1. BePbSn₂Te₄ (P2/m, No. 10): r2SCAN unit cell volume (8 atoms) 240.5 Å³
2. Na₂O₇W₂ (I4̄m2, No. 119): r²SCAN+U unit cell volume 297.7 Å³, number of atoms in the cell 22
3. BiSc₃Te₂ (I4/mmm, No. 139): PET-OMAD-S (machine-learned potential) unit cell volume 298.6 Å³, number of formula units Z 2
4. Sn2Si3C3 (Pm): PBEsol unit cell volume 119.5 Å³, number of formula units Z 1